rhombohedral Mo2Co3Cu (No. 166) was studied in GGA-PBEsol (remark: without LO-TO splitting), where its highest optical phonon frequency at Γ equals 423 cm-1.

Within PET-OMat-S+D3(BJ) (machine-learned potential), trigonal Hf3S5Te (No. 157) (remark: without LO-TO splitting) is found to have a highest optical phonon frequency at Γ of 316 cm-1.

Within r²SCAN, K3EuV2O8 (P21/m) (remark: without LO-TO splitting) is found to have a highest optical phonon frequency at Γ of 918 cm-1.

Within PBEsol+U, tetragonal ScSnMoO6 (No. 102) (remark: without LO-TO splitting) is found to have a highest optical phonon frequency at Γ of 775 cm-1.

Within PET-OMat-S (machine-learned potential), tetragonal In2Au4SbAs (No. 139) (remark: without LO-TO splitting) is found to have a highest optical phonon frequency at Γ of 139 cm-1.

Within GGA-PBEsol, trigonal Hf6C (No. 162) (remark: without LO-TO splitting) is found to have a highest optical phonon frequency at Γ of 572 cm-1.

Cd2Zn2S3Se (Cmm2) (+3.6% uniaxial strain along [010]) was studied in GGA-PBEsol (remark: without LO-TO splitting), where its highest optical phonon frequency at Γ equals 289 cm-1.

Within r²SCAN, rhombohedral Ga5PAsSb3 (No. 160) (-1.6% isotropic strain within the (10-10) plane) (remark: without LO-TO splitting) is found to have a highest optical phonon frequency at Γ of 357 cm-1.

Within HSE, Cs2K2OAt2 (I4/mmm) (remark: without LO-TO splitting) is found to have a highest optical phonon frequency at Γ of 266 cm-1.

trigonal PtPbBiO6 (No. 149) was studied in MACE-MPA-0 (machine-learned potential) (remark: without LO-TO splitting), where its highest optical phonon frequency at Γ equals 496 cm-1.

Within r²SCAN, ZnCo2S4 (Fd-3m) (remark: without LO-TO splitting) is found to have a highest optical phonon frequency at Γ of 419 cm-1.

orthorhombic KCuS (No. 62) was studied in PET-OMAD-S (machine-learned potential) (remark: without LO-TO splitting), where its highest optical phonon frequency at Γ equals 421 cm-1.

Within PET-OMat-S (machine-learned potential), Y2PdMn3In4 (P-4m2) (remark: without LO-TO splitting) is found to have a highest optical phonon frequency at Γ of 241 cm-1.

tetragonal RbF2 (No. 139) was studied in PET-OMat-S (machine-learned potential) (remark: without LO-TO splitting), where its highest optical phonon frequency at Γ equals 429 cm-1.

CaCu2Sn2 (C2/m) was studied in GGA-PBEsol (remark: without LO-TO splitting), where its highest optical phonon frequency at Γ equals 222 cm-1.

rhombohedral In2Al5As4P3 (No. 160) was studied in PET-OMat-S (machine-learned potential) (remark: without LO-TO splitting), where its highest optical phonon frequency at Γ equals 428 cm-1.